First-principles data

We ran r²SCAN+rVV10 on triclinic Cl8 Na1 Pu1 Sn2 (No. 2) and found that its density-of-states mass of conduction electrons is 11 m_0, its effective conduction band density of states (300 K) is 8.7e+20 cm⁻³, its ΔE to next CB (same spin) is 0.03 eV, its absolute energy difference between the majority- and minority-spin conduction band edges is 1.54 eV, its density-of-states mass md* for holes is 21 m_0 and its effective valence band density of states (300 K) is 2.3e+21 cm⁻³.
When triclinic Co1 Cu2 F8 (No. 2) is calculated with r²SCAN+U+rVV10, the second-order elastic constant C44 is 29.8 GPa, the second-order elastic constant C55 is 55.6 GPa, the second-order elastic constant C66 is 30.2 GPa, the second-order elastic constant C14 is 28.5 GPa, the second-order elastic constant C15 is 19.4 GPa and the second-order elastic constant C16 is 29.8 GPa.
We ran vdW-DF-cx on tetragonal Ge2 Ir1 Rh1 Sr1 (No. 119) (+1.5% (110) biaxial strain) and found that its cell volume per atom is 19 Å^3/atom.
When trigonal Fe5 Sn1 (No. 164) is calculated with DFT (PBEsol), the net magnetic moment μ is 1.9 Bohr magnetons per atom.
We ran r2SCAN meta-GGA on monoclinic Pb2 S6 Sc1 U1 (No. 14) and found that its modulus of the U atomic spin moment with SO coupling is 1.07 μ_B.
When CuZn2WO6 (P1) is calculated with r²SCAN and HSE06 (remark: signs depend on the cell's orientation), the d11 coefficient is 13.1 pC/N, the d12 coefficient is -3.3 pC/N, the d13 coefficient is -31.2 pC/N, the d14 coefficient is -0.6 pC/N, the d15 coefficient is 7.4 pC/N and the d16 coefficient is 0.2 pC/N.
When WC-type MoP(0001)/cubic MgAl2O4(111) is calculated with r²SCAN+rVV10, the d_min (film–substrate) is 2.30 Å and the dipole potential step across the interface is 3.21 eV.
We ran GW (G0W0@r²SCAN) on Ca incorporated on the Sr sublattice (Ca_Sr) in orthorhombic H2 O2 Sr1 (No. 62) (1-in-8 replacement) and found that its computed maximum gap around the Fermi energy is 6.694 eV and its computed energy of the lowest unoccupied state relative to the highest occupied state is 6.694 eV.
We ran r²SCAN with spin–orbit coupling on electrons in CoAuS2 (R-3m) (remark: The undoped crystal's own electrons and holes change the coefficient by 10 μV/K or more up to 10¹⁹ per cm³ at 600 K and up to 10²⁰ at 900 K, and the second set's often at heavier doping and lower temperature too. Those values hang on the gap, and on giving electrons and holes the same relaxation time. r2SCAN usually makes a gap too narrow. HSE06 gives these bands a gap of 1.19 eV) and found that its thermopower S with 1e+18 carriers/cm³ at 300 K is -578 μV K⁻¹, its thermopower S with 1e+19 carriers/cm³ at 300 K is -381 μV K⁻¹, its thermopower S with 1e+20 carriers/cm³ at 300 K is -193 μV K⁻¹ and its thermopower S with 1e+21 carriers/cm³ at 300 K is -64 μV K⁻¹.
When vacancy-ordered double perovskite Rb2TeBr6 (at the lattice parameters of Cs2TeBr6) is calculated with PBEsol+D3(BJ), the effective mass of electrons is 0.30 m_0.
We ran PBEsol+DMFT on cubic Mo1 Nb1 W2 (No. 216) and found that its largest screened d-shell local moment in the paramagnetic phase is 0.059 μ_B, its maximum equal-time d-shell moment is 1.731 μ_B and its quasiparticle mass renormalization is 1.042.
When tetragonal Co1 Mn1 Pt2 (No. 123) is calculated with DFT (PBEsol) (remark: not the ground state), the net magnetic moment μ is 1.3 Bohr magnetons per atom.
We ran r²SCAN+rVV10 on BiSb11 (Cm) and found that its second-order elastic constant C46 is 20.6 GPa.
As measured, MgLaNi4 (F-43m) has a = 7.179 Å (MgCu4Sn type). We ran r2SCAN meta-GGA on MgLaNi4 (F-43m) and found that its cell parameter a is 7.073 Å, its density is 7.471 g/cm^3, its mean nearest-neighbor separation is 2.619 Å, its shortest Mg nearest-neighbour distance is 2.928 Å and its longest Mg bond length in the first coordination shell is 3.063 Å.
We ran HSE06 hybrid DFT on La2SnO5 (Pnma) and found that its computed lowest direct bandgap is 4.51 eV, its computed SOC-corrected band gap is 4.50 eV, its density is 6.44 g/cm^3 and its energy relative to competing phases is 52 meV atom⁻¹.
When Ge on Mg's site in post-perovskite MgGeO3 (Cmcm) (in the growth that favours it most) is calculated with r²SCAN with HSE06 band edges (remark: further charges may be stable), the formation energy E_f of the defect with charge +2 for a Fermi level at the top of the valence band is -4.15 eV and the formation energy E_f of the defect with charge +1 for a Fermi level at the top of the valence band is -1.23 eV.
When monoclinic Cd1 Pb1 Se1 Te1 (No. 10) is calculated with HSE06 hybrid DFT, the computed band gap is 0.2 eV.
We ran r2SCAN meta-GGA on orthorhombic Cu2 La3 Si4 Zn2 (No. 71) and found that its average La Bader charge is 1.49 e, its average Cu Bader charge is -0.60 e, its average Zn Bader charge is 0.01 e and its average Si Bader charge is -0.83 e.
When a neutral Nb antisite on the W site (Nb_W) in trigonal C2 Nb1 Ta2 W1 (No. 156) (24-atom host supercell, chemical potentials taken from the elemental phases) is calculated with r2SCAN meta-GGA, the E_f is -0.9 eV.
We ran HSE06 hybrid DFT on hexagonal Ag1 Ge1 La3 S7 (No. 173) and found that its electronic contribution to the dielectric constant is 6.31, its n is 2.51, its refractive index anisotropy (Δn) is 0.006, its below-gap reflectance is 0.185 and its electronic polarizability αe is 42.8 Å³ per formula unit.
We ran r2SCAN meta-GGA on tetragonal Nd1 Sb1 Sc1 (No. 139) and found that its shear modulus μ is 37 GPa and its Young's modulus is 93 GPa.
We ran r2SCAN meta-GGA on BaC4O4 (I4/mcm) and found that its Frohlich coupling strength for holes is 5.88 and its average longitudinal optical (LO) phonon energy is 41 meV.
When MgRh3O6 (P2/m) is calculated with r2SCAN meta-GGA, the second-order elastic constant C46 is 6.2 GPa.
When monoclinic Au2 C1 S3 (No. 11) is calculated with rVV10, the E_form is 0.1 eV atom⁻¹.